Calculated properties

Compound  Symmetry  Case  Theory  Result
TaS2  R-3m  -2.4% biaxial strain in the (0001) plane, other dimensions held  r²SCAN+D3(BJ)  lowest optical phonon at the zone centre (negative if imaginary) 236.3 cm⁻¹
Pb2SnZnS4  Pm  -  r2SCAN  lowest optical phonon at the zone centre (negative if imaginary) 16.73 cm⁻¹; mean electronic relative permittivity 7.137; long-wavelength refractive index (mean over directions) 2.672